Computed values

| Formula | Space group | Theory | Result |
|---|---|---|---|
| FeVSc | Imma | DFT (r2SCAN) | V–Fe nearest-neighbor distance 2.55 angstrom; Sc–Fe nearest-neighbor distance 2.96 angstrom |
| TaNa3Se2S2 | Fmm2 | r2SCAN+rVV10 | Ta–S nearest-neighbor distance 2.25 angstrom; Ta–Se nearest-neighbor distance 2.43 angstrom; Na–S nearest-neighbor distance 2.87 angstrom |